First-principles data

According to r²SCAN, Cr2NbSbO8 in Imm2 has a ρ of 5.70 g cm⁻³, an E_hull (compound itself excluded from the hull) of 3 meV atom⁻¹ and an E_coh of 5.55 eV/atom.